crystal & space group & method & result \\
\hline
Zn3In4 & P6/mmm & r2SCAN & energy above the hull (EAH) 76 meV atom⁻¹; cohesive energy of the solid 1.93 eV per atom; D(E$_{F}$) 0.34 per eV per atom; band value of the electronic specific heat coefficient 5.60 mJ/(mol K²); ρ 7.23 g/cm^3 \\
Bi$_{3}$SiZr$_{5}$ & P6$_{3}$/mcm & r2SCAN & energy above the hull (EAH) 9 meV atom⁻¹; cohesive energy of the solid 5.05 eV per atom; D(E$_{F}$) 0.46 per eV per atom; band value of the electronic specific heat coefficient 9.72 mJ/(mol K²); ρ 9.27 g/cm^3; ΔE$_{f}$ with SOC -0.573 eV per atom \\
ErFe4Al9Si6 & P42/nmc & r2SCAN & energy above the hull (EAH) 0.0 meV atom⁻¹; D(E$_{F}$) 0.05 per eV per atom; band value of the electronic specific heat coefficient 2.4 mJ/(mol K²); ρ 4.80 g/cm^3 \\
ScTe$_{2}$ & Cmcm & r2SCAN+rVV10 & energy above the hull (EAH) 64 meV atom⁻¹; cohesive energy of the solid 4.21 eV per atom; D(E$_{F}$) 0.19 per eV per atom; band value of the electronic specific heat coefficient 1.38 mJ/(mol K²); ρ 5.59 g/cm^3; ΔE$_{f}$ with SOC -1.133 eV per atom \\
Ru$_{4}$SiTi$_{3}$ & R-3m & r2SCAN & energy above the hull (EAH) 13 meV atom⁻¹; cohesive energy of the solid 6.38 eV per atom; D(E$_{F}$) 0.05 per eV per atom; band value of the electronic specific heat coefficient 0.96 mJ/(mol K²); ρ 8.63 g/cm^3 \\
BiIn$_{5}$Mg$_{6}$ & Immm & r2SCAN & energy above the hull (EAH) 52 meV atom⁻¹; cohesive energy of the solid 2.16 eV per atom; D(E$_{F}$) 0.36 per eV per atom; band value of the electronic specific heat coefficient 10.2 mJ/(mol K²); ρ 5.48 g/cm^3; ΔE$_{f}$ with SOC -0.115 eV per atom \\
As$_{5}$Ca$_{8}$Sb & I-4 & r2SCAN+rVV10 & energy above the hull (EAH) 50 meV atom⁻¹; cohesive energy of the solid 3.86 eV per atom; D(E$_{F}$) 0.68 per eV per atom; band value of the electronic specific heat coefficient 22.3 mJ/(mol K²); ρ 3.75 g/cm^3; ΔE$_{f}$ with SOC -1.308 eV per atom \\
CGa$_{6}$Ti$_{10}$ & P-31m & r2SCAN & energy above the hull (EAH) 0.0 meV atom⁻¹; cohesive energy of the solid 4.80 eV per atom; D(E$_{F}$) 0.70 per eV per atom; band value of the electronic specific heat coefficient 28.2 mJ/(mol K²); ρ 5.71 g/cm^3 \\